{"compound": "AgNi4Zr", "space_group": "F-43m", "method": "r2SCAN", "energy above hull [meV/atom]": 0.0, "cohesive energy [eV/atom]": 4.85, "states at Fermi level [per eV per atom]": 0.61, "unenhanced Sommerfeld coefficient [mJ/(mol K²)]": 8.64, "density [g/cm³]": 9.24}
{"compound": "Zr2AgNaF11", "space_group": "P-1", "method": "r2SCAN", "vibrational entropy (50 K) [J/(mol K)]": 48, "vibrational entropy (100 K) [J/(mol K)]": 140, "vibrational entropy (200 K) [J/(mol K)]": 297, "vibrational entropy (298 K) [J/(mol K)]": 417, "vibrational entropy (600 K) [J/(mol K)]": 656, "vibrational entropy (1000 K) [J/(mol K)]": 842}
{"compound": "BiInAu3Ni", "space_group": "P3m1", "method": "PBEsol+DMFT", "electronic heat capacity coefficient γ [mJ/(mol K²)]": 6.378}
{"compound": "Ni3TeO8", "space_group": "P2", "method": "r2SCAN+U", "energy above hull [meV/atom]": 165, "states at Fermi level [per eV per atom]": 0.03, "unenhanced Sommerfeld coefficient [mJ/(mol K²)]": 0.8, "density [g/cm³]": 6.06, "formation energy with spin-orbit coupling [eV/atom]": -0.882}
{"compound": "IrRu2V", "space_group": "P1", "method": "r2SCAN", "energy above hull [meV/atom]": 6, "cohesive energy [eV/atom]": 6.41, "states at Fermi level [per eV per atom]": 0.66, "unenhanced Sommerfeld coefficient [mJ/(mol K²)]": 6.20, "density [g/cm³]": 13.64, "formation energy with spin-orbit coupling [eV/atom]": -0.311}
{"compound": "Ir2SrP2", "space_group": "P3221", "method": "r2SCAN, harmonic, at constant volume", "harmonic heat capacity at 298 K by r2SCAN [J/(mol K)]": 110.5}
{"compound": "Ru2Mo3Cr", "space_group": "R-3m", "system": "biaxially strained by -2.4% in the (11-20) plane", "method": "PBEsol+DMFT", "electronic heat capacity coefficient γ [mJ/(mol K²)]": 8.106}
{"compound": "RhCoBaO6", "space_group": "P1", "method": "r2SCAN+U", "isochoric heat capacity (50 K) [J/(mol K)]": 32.4, "isochoric heat capacity (100 K) [J/(mol K)]": 70.2, "isochoric heat capacity (200 K) [J/(mol K)]": 132.3, "isochoric heat capacity (298 K) [J/(mol K)]": 169.2, "isochoric heat capacity (600 K) [J/(mol K)]": 207.0, "isochoric heat capacity (1000 K) [J/(mol K)]": 217.8}